Rb3CaPu2S6 (space group C2/m); r2SCAN+rVV10; conventional cell volume (24 atoms) 667.7 Å³
Rb2KOCl (space group Cmcm); DFT (r2SCAN); conventional cell volume 580.8 Å³; number of formula units Z 4; volume per atom 29.04 Å³
Cs3AgCo2Cl8 (space group P-3m1); r2SCAN+U+rVV10; conventional cell volume 422.5 Å³; number of formula units Z 1
InHf3 (space group Fmmm); hybrid DFT (HSE06); conventional cell volume 353.4 Å³; number of formula units Z 4
Ba3N6C2 (space group C2/m); r2SCANh; conventional cell volume 436.0 Å³; number of formula units Z 2
In2GaSc3N6 (space group Pm); PET-OMat-S (machine-learned potential); conventional cell volume (Z = 1) 141.5 Å³
In2GaAl2Sb5 (space group I-4m2); hybrid DFT (HSE06); conventional cell volume (20 atoms) 628.7 Å³
Mg2B (space group R-3m); DFT-PBEsol; conventional cell volume (hexagonal axes, 18 atoms) 283.0 Å³
Mo2TiHfSi4 (space group C2/m); PET-OMat-S (machine-learned potential); conventional cell volume 248.6 Å³; number of atoms in the cell 16
Be4Si3CN8 (space group C2); PET-MAD-S 1.6 (machine-learned potential); conventional cell volume 257.8 Å³; number of atoms in the cell 32; volume per atom 8.057 Å³
TaInAs (space group C2); PET-OMat-S (machine-learned potential); conventional cell volume (Z = 6) 352.4 Å³
Ba4Y2Cu5FeO14 (space group Cmmm); r2SCAN+U; conventional cell volume 696.8 Å³; number of atoms in the cell 52; volume per atom 13.40 Å³
α-Sn (space group Fd-3m); MACE-MPA-0 (machine-learned potential); conventional cell volume (8 atoms) 286.4 Å³
Cu2Ti3O8 (space group C2/m); DFT-PBEsol; conventional cell volume 279.0 Å³; number of formula units Z 2; volume per atom 10.73 Å³
WGeSi (space group Cmcm); DFT-PBE; conventional cell volume (12 atoms) 174.5 Å³
TiZr2HfS8 (space group Amm2); DFT-PBEsol; conventional cell volume 551.0 Å³; number of formula units Z 2
Ni2RuGe4 (space group R-3m); GAM; conventional cell volume (hexagonal axes, Z = 3) 323.1 Å³
CuLaP (space group P6_3/mmc); SCAN; conventional cell volume 118.8 Å³; number of formula units Z 2
Mo4GaS8 (space group F-43m); B3LYP; conventional cell volume (Z = 4) 977.1 Å³
IrAl2O6 (space group C2); DFT (r2SCAN); conventional cell volume (Z = 6) 509.8 Å³
Al2InB2N5 (space group R3m); DFT (r2SCAN); conventional cell volume (hexagonal axes) 286.6 Å³; number of atoms in the cell 30; volume per atom 9.555 Å³
CdPb2CaTe4 (space group P2/m); r2SCAN+rVV10; conventional cell volume 257.0 Å³; number of atoms in the cell 8
ScBaGeF (space group P4/nmm); hybrid DFT (HSE06); conventional cell volume (8 atoms) 203.6 Å³
Al7Ti3 (space group C2/m); DFT (r2SCAN); conventional cell volume (40 atoms) 626.0 Å³
Zr4Co3NiBi4 (space group P-43m); MACE-MPA-0 (machine-learned potential); conventional cell volume (Z = 1) 241.3 Å³
V6Cr4MoIn (space group Immm); hybrid DFT (HSE06); conventional cell volume 317.5 Å³; number of atoms in the cell 24
InB2N2Sb (space group P3m1); rev-vdW-DF2; conventional cell volume (6 atoms) 73.19 Å³
BiBaTe2F (space group P2_1/m); vdW-DF3-opt2; conventional cell volume (10 atoms) 317.0 Å³; volume per atom 31.70 Å³
NbTiCSi (space group R3m); DFT-PBE; conventional cell volume (hexagonal axes, 12 atoms) 164.2 Å³
RuSrO4 (space group Pbcm); DFT (r2SCAN); conventional cell volume (24 atoms) 295.9 Å³
BeTlKCl4 (space group P2_1/m); r2SCAN+rVV10; conventional cell volume 354.8 Å³; number of formula units Z 2; volume per atom 25.34 Å³
Al2CS (space group I-42d); DFT (r2SCAN); conventional cell volume (16 atoms) 242.8 Å³